Calculated properties

[r²SCAN] Cu2 P2 Th1 in P-3m1: density of states effective mass for electrons = 0.97 m_0, effective density of states at the conduction band edge at 300 K = 2.4e+19 cm^-3, gap to the next-higher conduction band = 1.37 eV, hole effective mass = 0.40 m_0, density of states effective mass of holes = 0.87 m_0, valence-band effective DOS at 300 K = 2e+19 cm^-3
[r²SCAN] BaNdReN4 in P21/m: density of states effective mass for electrons = 2.4 m_0, effective density of states at the conduction band edge at 300 K = 9.3e+19 cm^-3, gap to the next-higher conduction band = 0.23 eV, hole effective mass = 3.3 m_0, density of states effective mass of holes = 5.0 m_0, valence-band effective DOS at 300 K = 2.8e+20 cm^-3
[r2SCAN+rVV10] Ag1 Cs2 I6 Np1 in P-3m1: density of states effective mass for electrons = 13 m_0, effective density of states at the conduction band edge at 300 K = 1.2e+21 cm^-3, energy distance to the next-lowest conduction band with the same spin orientation = 0.01 eV, spin splitting between the conduction band edges = 0.50 eV, hole effective mass = 27 m_0, density of states effective mass of holes = 11 m_0
[r2SCAN+rVV10] Al1 Br5 Na2 in Cmcm: density of states effective mass for electrons = 0.49 m_0, effective density of states at the conduction band edge at 300 K = 8.6e+18 cm^-3, gap to the next-higher conduction band = 0.45 eV, hole effective mass = 5.9 m_0, density of states effective mass of holes = 13 m_0, valence-band effective DOS at 300 K = 1.1e+21 cm^-3